Crystal & Symmetry & Theory & Migration energy E$_m$ of Cu_i along the easiest route [eV] \\
\hline
TaBO$_4$ & #141 & r2SCAN (on a learned potential's structures, which DFT didn't relax again where its forces were small, with any size correction from that potential's own relaxations) & 0.064 \\